Computed values

r2SCAN predicts that Ge2 Pt1 Y1 in Cmcm, no. 63 has a perceptual lightness L* of 76, a redness (a*) of 0.00, a CIELAB b* (+ yellow, − blue) of 0.00 and a CIE 1976 a,b chroma of 0.00. r2SCAN predicts that Cu3 Pt2 Y1 in P6/mmm, no. 191 has an absorption cross section per particle volume (C_abs/V) for a small sphere immersed in water, 400 to 700 nm of 20 μm²/μm³ and an absorption cross section per particle volume (C_abs/V) for a small sphere immersed in water, 700 to 1350 nm of 5.1 μm²/μm³. r²SCAN+rVV10 gives Ag1 Cl6 Cs1 Tc1 in P3̄1c, no. 163 an energy above the hull (EAH) of 78 meV/atom, a cohesive energy (E_coh) of 3.32 eV per atom and a ρ_calc of 3.14 g/cm^3. r2SCAN gives a (100) slab of Ca1 Mn1 Sn1 in P4/nmm, no. 129 (terminated by Ca1 Mn1 Sn1 over Ca1 Mn1 Sn1) a magnetization integrated within the sphere around each topmost Mn atom of 4.18 μ_B. HSE06 gives H1 P1 Se3 Tl1 in C2/m, no. 12 a computed minimum vertical gap between the valence and conduction bands of 1.84 eV, a computed Eg^SOC of 1.72 eV and a computed direct gap Eg,dir with spin-orbit coupling included of 1.82 eV. r2SCAN predicts that L21 Co₂FeSi has an average Bader volume of Co of 11.1 Å3, an average Bader volume of Fe of 9.8 Å3 and an average Bader volume of Si of 11.9 Å3. r²SCAN+rVV10 predicts that In1 Te2 Y3 in Immm, no. 71 has a computed Eg^SOC of 0.00 eV. r2SCAN gives Fe1 Mg1 Pt1 Rh1 in F4̄3m, no. 216 a shortest Fe–Rh bond length of 2.65 Å, a shortest Mg–Pt bond length of 2.65 Å and a shortest Mg–Rh bond length of 2.65 Å. r2SCAN gives Cu1 P2 U1 in P4/nmm, no. 129 a formation energy per atom of -0.81 eV per atom. r²SCAN, of the electrons alone, at long wavelengths predicts that Cs1 Ho1 K2 O8 P2 in P3̄m1, no. 164 has a linear birefringence of 0.018 and a refr. index of 1.640. rVV10 gives Li1 S8 in P1̄, no. 2 (at 4.5 GPa) a lowest zone-center optical phonon frequency (negative if imaginary) of 54.65 1/cm. SevenNet-0+D3(BJ) (machine-learned potential) predicts that ordered Cd₀.₂₅Zn₀.₇₅O in Cm, no. 8 has a formation energy per atom of -1.34 eV per atom. HSE06 gives Ac1 Ba1 Mn1 O4 in I4mm, no. 107 a computed band gap of 0.00 eV. HSE06 + spin-orbit coupling predicts that negative charge carriers (e⁻) in Cu1 Se3 Sr1 Y1 in Cmcm, no. 63 has a 600 K Seebeck coefficient when doped to 1e+18 carriers per cubic centimeter of -522 uV/K, a 600 K Seebeck coefficient when doped to 1e+19 carriers per cubic centimeter of -325 uV/K and a 600 K Seebeck coefficient when doped to 1e+20 carriers per cubic centimeter of -145 uV/K. HSE06 gives TlVN2 in Fd-3m a computed band gap of 1.30 eV. HSEsol gives orthorhombic GdScO₃ an ε∞ of 4.25. r2SCAN predicts that a (100) slab of Al2 Ca1 N2 O1 in Cmc2₁, no. 36 has a surface formation energy of 1.36 J m⁻². r²SCAN + spin-orbit coupling gives CrVI6 in C2/c a Cr orbital magnetic moment (spin quantization axis along b) of 0.051 μ_B. LDA predicts that YMgB4 in P6/mmm (1 + 1 superlattice) has an out-of-plane (c-axis) ρλ product of 13.89 10⁻¹⁶ Ω m². r²SCAN+rVV10 gives Au1 Ge1 Te3 Y1 in Cmcm, no. 63 an atomic volume of 28.6 Å³/atom. r2SCAN gives Cr1 Mn5 V4 in P4/mmm, no. 123 an interband imaginary permittivity ε″ at 3 eV of 22 and an interband imaginary permittivity ε″ at 5 eV of 9.6. PBEsol predicts that LaV2O6 in C2/m (+3% biaxial strain in the (010) plane) has an atomic volume of 15.9 Å³/atom. r²SCAN+rVV10 predicts that Ce2 Hf1 Rb2 S6 in C2/m, no. 12 has a computed minimum vertical gap between the valence and conduction bands of 0.63 eV. phonons alone in r²SCAN, at 300 K predicts that Ca3 Er1 Pd4 in Im3̄m, no. 229 (spin-orbit: if heavy) has an electron-phonon resistivity ρe-ph at T = 300 K of 8.37 uOhm cm and a r2SCAN electron mean free path at 300 K, including any spin-orbit correction of 23.9 nm.